DFT results

compound; symmetry; functional; result
SnSiO4; P2/c; r2SCAN, averaged at 300 K; direction-averaged hole mass 4.59 m₀
InGaO3; Pna21; a calculation of effective masses (r2SCAN on HSE06's structure, without spin-orbit coupling); "direction-averaged hole mass 19.46 m₀; electron density-of-states effective mass 0.23 m₀; smallest principal value of the conduction-band effective mass tensor 0.23 m₀; largest principal value of the conduction-band effective mass tensor 0.24 m₀; splitting between the lowest and next conduction bands at the conduction band minimum 2.73 eV; hole density-of-states effective mass 18.67 m₀"